| Formula | Symmetry | Theory | Unit cell volume (hexagonal axes) [Å³] | Number of formula units Z |
|---|---|---|---|---|
| V2KBr6 | R3 | r2SCAN+U | 790.8 | 3 |